First-principles data

| formula | symmetry | theory | result |
|---|---|---|---|
| Sc2SiS | R-3m | PET-OMAD-S (machine-learned potential) | cell volume V (hexagonal axes, 12 atoms) 220.7 Å³ |
| Ca4Se3O | Pm-3m | DFT-LDA | cell volume V 175.8 Å³; number of formula units Z 1 |
| delafossite PdCoO2 | R-3m | DFT (PBE) | cell volume V (hexagonal axes) 126.5 Å³; number of atoms in the cell 12; volume per atom 10.54 Å³ |
| Zn3Al2Se6 | R3 | r2SCAN meta-GGA | cell volume V (hexagonal axes) 790.0 Å³; number of atoms in the cell 33 |
| cobalt tellurite (CoTeO3) | Pbca | r2SCAN meta-GGA | cell volume V 568.4 Å³; number of formula units Z 8; volume per atom 14.21 Å³ |
| FePt6Hg | P4/mmm | SevenNet-l3i5 (machine-learned potential) | cell volume V 126.0 Å³; number of formula units Z 1 |
| V3PtN | Pm-3m | DFT-LDA | cell volume V (5 atoms) 57.52 Å³; volume per atom 11.50 Å³ |
| Nd2SiS | I41/amd | r2SCAN+rVV10 | cell volume V (Z = 4) 411.7 Å³ |
| zinc blende indium arsenide | F-43m | PBE+D3 | cell volume V (Z = 4) 228.2 Å³ |
| TeSe2 | R-3m | rVV10 | cell volume V (hexagonal axes, 9 atoms) 261.0 Å³ |
| NaBaNiH3 | P63/mmc | r2SCAN meta-GGA | cell volume V 173.0 Å³; number of atoms in the cell 12 |
| Hf3Co2Ru | P-3m1 | r2SCAN meta-GGA | cell volume V (Z = 1) 97.86 Å³; volume per atom 16.31 Å³ |
| Ba2LuPO6 | Fm-3m | r2SCAN meta-GGA | cell volume V 504.6 Å³; number of atoms in the cell 40 |
| Ta2NiB2Se | Pmmn | r2SCAN+rVV10 | cell volume V 152.4 Å³; number of atoms in the cell 12 |
| NiB | I41/amd | PET-MAD-S 1.6 (machine-learned potential) | cell volume V (Z = 8) 126.2 Å³; volume per atom 7.886 Å³ |
| Sr5Sn2Bi | I4/mcm | r2SCAN+rVV10 | cell volume V 1186 Å³; number of formula units Z 4 |
| Nb3SbTe3 | P21/m | r2SCAN+rVV10 | cell volume V (Z = 2) 361.1 Å³ |
| TiZrGe | Cmcm | PET-MAD-S 1.6 (machine-learned potential) | cell volume V (12 atoms) 221.5 Å³ |
| Ba2SrLa3Ca6 | I4mm | HSE12s | cell volume V 1138 Å³; number of atoms in the cell 24 |
| In3Sn | C2/m | r2SCAN meta-GGA | cell volume V 212.9 Å³; number of formula units Z 2; volume per atom 26.61 Å³ |
| YBiCl6 | P4/mmm | DFT (PBEsol) | cell volume V (8 atoms) 297.9 Å³ |
| Y2AsO2 | I4/mmm | DFT (PBEsol) | cell volume V 177.1 Å³; number of atoms in the cell 10; volume per atom 17.71 Å³ |
| Sr2Sc | I4/mmm | DFT (PBEsol) | cell volume V (Z = 2) 236.0 Å³ |
| Ba2In3Sn | Cm | DFT (PBEsol) | cell volume V 378.0 Å³; number of formula units Z 2; volume per atom 31.50 Å³ |